Calculated properties

We ran PBEsol+DMFT on Ti2Sn (P63/mmc, no. 194) (-2.4% (10-10) biaxial strain) and found that its Sommerfeld parameter γ is 1.722 mJ/(mol K²).
We ran DFT (r2SCAN) on CuAlTeSe (I212121, no. 24) and found that its entropy of lattice vibrations at 50 K is 20.4 J/(mol K), its entropy of lattice vibrations at 100 K is 54.0 J/(mol K), its entropy of lattice vibrations at 200 K is 106.8 J/(mol K), its entropy of lattice vibrations at 298 K is 142.4 J/(mol K), its entropy of lattice vibrations at 600 K is 209.6 J/(mol K) and its entropy of lattice vibrations at 1000 K is 260.0 J/(mol K).
We ran r2SCAN+rVV10 on amorphous Ti61Pb39 oxide (remark: a learned potential made the glass) and found that its vibrational entropy at 300 K is 2.80 k_B per atom and its E_ZPE is 63.2 meV atom⁻¹.
We ran DFT (r2SCAN) on ZrFe4In (F-43m) and found that its hull distance is 43 meV atom⁻¹, its E_coh per atom is 4.57 eV per atom, its N(E_F) is 1.04 per eV per atom, its bare electronic specific heat coefficient γ is 14.76 mJ/(mol K²) and its crystal density is 8.05 g/cm³.
We ran DFT (r2SCAN) on Sc4CCl6 (Pbam, no. 55) and found that its hull distance is 0.0 meV atom⁻¹, its E_coh per atom is 4.96 eV per atom, its N(E_F) is 0.36 per eV per atom, its bare electronic specific heat coefficient γ is 9.2 mJ/(mol K²) and its crystal density is 2.67 g/cm³.
When YCrGe3 (P63/mmc) is calculated with DFT (r2SCAN), the hull distance is 44 meV atom⁻¹, the E_coh per atom is 4.23 eV per atom, the N(E_F) is 0.23 per eV per atom, the bare electronic specific heat coefficient γ is 2.70 mJ/(mol K²) and the crystal density is 6.45 g/cm³.
When Ba3Al2F12 (Pnnm, no. 58) is calculated with DFT (r2SCAN), the constant-volume heat capacity at 50 K is 82 J/(mol K), the constant-volume heat capacity at 100 K is 182 J/(mol K), the constant-volume heat capacity at 200 K is 299 J/(mol K), the constant-volume heat capacity at 298 K is 352 J/(mol K), the constant-volume heat capacity at 600 K is 403 J/(mol K) and the constant-volume heat capacity at 1000 K is 416 J/(mol K).
When HfTa2Te6 (C2/m, no. 12) is calculated with r2SCAN+rVV10, harmonic, the edge wavenumber ratio ν_high/ν_low for the first gap in the r2SCAN lattice vibration spectrum (1 in the absence of a gap) is 1.11, the r2SCAN zero-point vibrational energy is 21.0 meV atom⁻¹ and the harmonic vibrational entropy at 298 K from r2SCAN is 393.3 J/(mol K).
We ran DFT (r2SCAN) on Ti3Pd5 (Cmmm) and found that its hull distance is 52 meV atom⁻¹, its E_coh per atom is 4.90 eV per atom, its N(E_F) is 0.74 per eV per atom, its bare electronic specific heat coefficient γ is 13.92 mJ/(mol K²) and its crystal density is 9.26 g/cm³.
When Na2Zn3SnAs4 (Cm, no. 8) is calculated with DFT (r2SCAN), the hull distance is 19 meV atom⁻¹, the E_coh per atom is 2.54 eV per atom, the N(E_F) is 0.007 per eV per atom, the bare electronic specific heat coefficient γ is 0.18 mJ/(mol K²), the crystal density is 4.87 g/cm³ and the DFT+SOC formation energy is -0.410 eV per atom.
When Cu3Au-type VPt3 (under 6 GPa pressure) is calculated with PBEsol+DMFT, the Sommerfeld parameter γ is 38.460 mJ/(mol K²).
We ran r2SCAN, harmonic on Cu2SnTe3 (Imm2, no. 44) and found that its harmonic vibrational entropy at 298 K from r2SCAN is 256.8 J/(mol K), its r2SCAN wavenumber of the highest optical mode at Γ excluding the non-analytical term is 184 cm⁻¹, its wavenumber of the largest imaginary mode at the r²SCAN level (written as negative, 0 if absent) is 0 cm⁻¹, its lowest zone-centre optical mode frequency calculated with r2SCAN (negative if imaginary) is 48 cm⁻¹, its average phonon frequency ⟨ω⟩ calculated with r2SCAN is 117 cm⁻¹ and its r2SCAN zero-point vibrational energy is 21.7 meV atom⁻¹. In the lab, Cu2SnTe3 (phase not stated) shows a standard entropy of 278 J/(mol K) (298 K, EMF).
We ran PBEsol+DMFT on CoGaGe (P4/nmm) and found that its Sommerfeld parameter γ is 6.642 mJ/(mol K²).
We ran PET-MAD, harmonic, on a structure that the potential relaxed and DFT didn't on GeC (P21/m, no. 11) and found that its upper-to-lower edge frequency ratio of the lowest phonon band gap (machine-learning potential, 1 if no gap) is 1, its zero-point energy from a machine-learned potential is 101.8 meV atom⁻¹ and its harmonic lattice entropy at 298 K from ML force field phonons is 39.2 J/(mol K).
We ran DFT (r2SCAN) on BaRhIrB2 (I-4m2, no. 119) and found that its hull distance is 0.0 meV atom⁻¹, its E_coh per atom is 6.00 eV per atom, its N(E_F) is 0.22 per eV per atom, its bare electronic specific heat coefficient γ is 2.55 mJ/(mol K²), its crystal density is 8.55 g/cm³ and its DFT+SOC formation energy is -0.596 eV per atom.
When ZrPdSi (Pnma) is calculated with DFT (r2SCAN), the constant-volume heat capacity at 50 K is 14.4 J/(mol K), the constant-volume heat capacity at 100 K is 39.0 J/(mol K), the constant-volume heat capacity at 200 K is 60.9 J/(mol K), the constant-volume heat capacity at 298 K is 67.8 J/(mol K), the constant-volume heat capacity at 600 K is 72.9 J/(mol K) and the constant-volume heat capacity at 1000 K is 74.1 J/(mol K).
When Tl4MnIn3S8 (R-3m, no. 166) is calculated with DFT (r2SCAN), the hull distance is 26 meV atom⁻¹, the E_coh per atom is 3.34 eV per atom, the N(E_F) is 0.21 per eV per atom, the bare electronic specific heat coefficient γ is 8.0 mJ/(mol K²), the crystal density is 6.52 g/cm³ and the DFT+SOC formation energy is -0.652 eV per atom.
When Ti5Pt6Al (Cmmm) is calculated with DFT (r2SCAN), the hull distance is 28 meV atom⁻¹, the E_coh per atom is 6.09 eV per atom, the N(E_F) is 0.56 per eV per atom, the bare electronic specific heat coefficient γ is 15.8 mJ/(mol K²), the crystal density is 13.05 g/cm³ and the DFT+SOC formation energy is -0.983 eV per atom.
We ran DFT (r2SCAN) on Y5Ge3 (P63/mcm, no. 193) and found that its hull distance is 0.0 meV atom⁻¹, its E_coh per atom is 4.96 eV per atom, its N(E_F) is 0.49 per eV per atom, its bare electronic specific heat coefficient γ is 9.36 mJ/(mol K²) and its crystal density is 5.46 g/cm³. As measured, it has a density of 5.4 g/cm³ (hexagonal).
When Hf3NiRhAuAl3 (P-6) is calculated with DFT (r2SCAN), the hull distance is 1 meV atom⁻¹, the E_coh per atom is 5.58 eV per atom, the N(E_F) is 0.22 per eV per atom, the bare electronic specific heat coefficient γ is 4.68 mJ/(mol K²), the crystal density is 10.69 g/cm³ and the DFT+SOC formation energy is -0.780 eV per atom.
When IrIn8Bi2 (P-1) is calculated with DFT (r2SCAN), the hull distance is 70 meV atom⁻¹, the E_coh per atom is 2.87 eV per atom, the N(E_F) is 0.36 per eV per atom, the bare electronic specific heat coefficient γ is 9.3 mJ/(mol K²), the crystal density is 8.47 g/cm³ and the DFT+SOC formation energy is -0.064 eV per atom.
When W2CuAl5 (P-4m2, no. 115) (element: W) is calculated with r2SCAN, harmonic, the edge wavenumber ratio ν_high/ν_low for the first gap in the r2SCAN lattice vibration spectrum (1 in the absence of a gap) is 1, the r2SCAN zero-point vibrational energy is 46.9 meV atom⁻¹, the harmonic vibrational entropy at 298 K from r2SCAN is 194.4 J/(mol K), the W phonon band center from r2SCAN is 151 cm⁻¹, the r²SCAN average force constant of tungsten is 276 N/m and the one-dimensional root-mean-square displacement of tungsten at 0 K from r2SCAN is 0.026 angstrom.
When Hf2PTe (P63/mmc) is calculated with DFT (r2SCAN), the hull distance is 18 meV atom⁻¹, the E_coh per atom is 5.74 eV per atom, the N(E_F) is 0.34 per eV per atom, the bare electronic specific heat coefficient γ is 3.16 mJ/(mol K²), the crystal density is 10.25 g/cm³ and the DFT+SOC formation energy is -1.135 eV per atom.
When Pt7Pd (Fm-3m, no. 225) (under 6 GPa pressure) is calculated with PBEsol+DMFT, the Sommerfeld parameter γ is 31.760 mJ/(mol K²).
When Sc3CoCu2 (P4/mmm) is calculated with PBEsol+DMFT, the Sommerfeld parameter γ is 13.566 mJ/(mol K²).
When Bi3CoO7 (Ama2, no. 40) is calculated with r2SCAN+U, the entropy of lattice vibrations at 50 K is 26 J/(mol K), the entropy of lattice vibrations at 100 K is 77 J/(mol K), the entropy of lattice vibrations at 200 K is 175 J/(mol K), the entropy of lattice vibrations at 298 K is 256 J/(mol K), the entropy of lattice vibrations at 600 K is 427 J/(mol K) and the entropy of lattice vibrations at 1000 K is 562 J/(mol K).
We ran r2SCAN+rVV10 on RuBr3F (P2/c) and found that its hull distance is 117 meV atom⁻¹, its E_coh per atom is 3.06 eV per atom, its N(E_F) is 0.35 per eV per atom, its bare electronic specific heat coefficient γ is 4.10 mJ/(mol K²) and its crystal density is 4.07 g/cm³.
We ran DFT (r2SCAN) on Ca2SiF8 (C2/m, no. 12) and found that its constant-volume heat capacity at 50 K is 32 J/(mol K), its constant-volume heat capacity at 100 K is 91 J/(mol K), its constant-volume heat capacity at 200 K is 175 J/(mol K), its constant-volume heat capacity at 298 K is 216 J/(mol K), its constant-volume heat capacity at 600 K is 256 J/(mol K) and its constant-volume heat capacity at 1000 K is 267 J/(mol K).
We ran r2SCAN+rVV10 on a-Si–Al–B–Zr–O–N (20.3 at.% Si, 9.2 at.% Al, 6.9 at.% B, 1.9 at.% Zr, 48.1 at.% O and 13.6 at.% N) (remark: a learned potential made the glass) and found that its vibrational entropy at 300 K is 1.58 k_B per atom and its E_ZPE is 106 meV atom⁻¹.
When Ti2ZrMoSe7Te (Pm) is calculated with PBEsol+DMFT, the Sommerfeld parameter γ is 18.32 mJ/(mol K²).
When Fe3Ni (Fm-3m) is calculated with DFT (r2SCAN), the hull distance is 27 meV atom⁻¹, the E_coh per atom is 4.70 eV per atom, the N(E_F) is 0.69 per eV per atom, the bare electronic specific heat coefficient γ is 6.56 mJ/(mol K²) and the crystal density is 8.10 g/cm³.
When B1 CaSe is calculated with PET-OMAD-S (machine-learned potential), the isotropically averaged linear thermal expansion coefficient (TEC) at 300 K is 15.17 ×10⁻⁶ K⁻¹, the Grüneisen parameter at 300 K is 1.407, the isobaric heat capacity at 300 K is 48.56 J/(mol K) and the absolute entropy at 298.15 K is 70.66 J/(mol K). When it is measured, the heat capacity is 48.1 J/(mol K) (B1, 298.15 K) and the standard entropy is 67 J/(mol K) (B1, 298.15 K).